DFT results

- Na2HPO3·5H2O [No. 31]: r2SCAN+rVV10 and r2SCAN strongest infrared line 3460 cm-1, strongest infrared line's intensity 2608 km/mol, total infrared intensity 17556 km/mol, highest polar longitudinal frequency 3603 cm-1
- C20H20N6NiO10 [P-1]: r2SCAN+rVV10 distance to the next valence band of its spin 0.31 eV, distance to the valence top of the other spin 0.18 eV
- SrBi(BF4)F6 [No. 14]: r2SCAN elastic constant (C11) 47.3 GPa, elastic constant (C12) 22.9 GPa, elastic constant (C13) 5.8 GPa, elastic constant (C22) 54.7 GPa, elastic constant (C23) 19.8 GPa, elastic constant (C33) 47.2 GPa
- barium palladium platinum arsenide (Ba2PdPt3As4) [No. 115]: r2SCAN mean Bader charge (Ba) 1.31 e, mean Bader charge (Pd) -0.23 e, mean Bader charge (Pt) -0.65 e, mean Bader charge (As) -0.11 e
- B2AsN [P-4m2]: LDA volume 9.3 Å³/atom
- Ni-Pt-Au compound NiPt4Au [No. 123]: r2SCAN plasma frequency 6.64 eV, rms Fermi velocity 6.31 ×10⁵ m/s, resistivity times mean free path 7.69 ×10⁻¹⁶ Ω m², lowest plasma frequency 5.78 eV, highest plasma frequency 7.04 eV, resistivity times mean free path along best axis 6.78 ×10⁻¹⁶ Ω m²
- V5Pb [Cmmm]: LDA (remark: doubtful: it includes the strain energy of another functional's geometry) formation energy 0.15 eV/atom
- Ca2AgSbO6 [No. 11]: HSE06 calculated least direct gap 1.78 eV, calculated band gap with spin-orbit coupling 1.76 eV, calculated least direct gap with spin-orbit coupling 1.79 eV